Computed values

r²SCAN run on intermetallic Y5Ir [C2/m] finished: E above hull = 98 meV/atom, cohesive energy = 4.92 eV atom⁻¹, DOS(E_F) = 0.67 per eV per atom, band value of the electronic specific heat coefficient = 9.48 mJ/(mol K²), volumetric mass density = 6.05 g/cm^3, formation energy E_f calculated with spin–orbit coupling (SOC) = -0.294 eV atom⁻¹
r²SCAN run on triclinic CaSi2O5 finished: heat capacity at 50 K and constant volume = 8.8 J/(mol K), heat capacity at 100 K and constant volume = 36.8 J/(mol K), heat capacity at 200 K and constant volume = 91.2 J/(mol K), heat capacity at 298 K and constant volume = 126.4 J/(mol K), heat capacity at 600 K and constant volume = 172.8 J/(mol K), heat capacity at 1000 K and constant volume = 188.8 J/(mol K)